InGa3AlP5 (R3m) (on the lattice of InGa3AlAs5) was studied in DFT-PBEsol, where its lowest optical phonon at the zone centre (negative if imaginary) equals 49.86 cm⁻¹. Within r2SCAN with HSE06 band edges, H in an interstitial position (H<sub>i</sub>) in calcium dioxide (C2/c, no. 15) (μ<sub>i</sub> fixed by the host's decomposition phases) is found to have a formation energy with Fermi level at valence band top (charge +1) of 0.78 eV and a formation energy with Fermi level at valence band top (charge 0) of 1.94 eV. A Rh-for-Ru substitution (Rh<sub>Ru</sub>) in B2 ruthenium monoaluminide (1 of 16 replaced) was studied in PBEsol+DMFT, where its largest lasting moment of a d shell in the paramagnet equals 0.142 μB and its largest instantaneous moment of a d shell equals 1.408 μB. A Li-for-Ca substitution (Li<sub>Ca</sub>) in CaAl<sub>2</sub>Te<sub>4</sub> (P4/nbm, no. 125) (under the most favorable growth conditions for the defect) was studied in r2SCAN+rVV10 with HSE06 band edges, where its formation energy with Fermi level in mid gap equals 0.35 eV.